Calculated properties

| Crystal | Space group | Theory | Calculated Eg (direct) [eV] |
|---|---|---|---|
| tetragonal Sr2MnO3Br | P4/nmm | HSE06 hybrid DFT | 0.93 |
| monoclinic V2Se3 | P2_1/m | HSE06 hybrid DFT | 1.07 |